First-principles data

When germanium-antimony-sulfur glass (27 at.% Ge, 33 at.% Sb and 40 at.% S) is calculated with r2SCAN with HSE06's shift (remark: a learned potential made the glass), the refractive index at 1550 nm is 3.829.

When tetragonal AgHg2AlTe4 (I-42m, no. 121) (at 6 GPa) is calculated with HSE06, the calculated lowest direct bandgap is 1.293 eV.

We ran r2SCAN with HSE06 band edges on Ga on Si's site in Si2ON2 (Cmc21) (remark: further charges may be stable) and found that its emission FWHM at 300 K for electron capture in charge state 0 is 0.73 eV.

When rhombohedral Na4OsH6 (R-3c, no. 167) is calculated with r2SCAN, the energy above the hull (EAH) is 0.0 meV per atom, the cohesive energy per atom is 2.73 eV/atom, the crystallographic density Dx is 3.53 g/cm³ and the formation energy per atom including spin-orbit coupling is -0.321 eV/atom.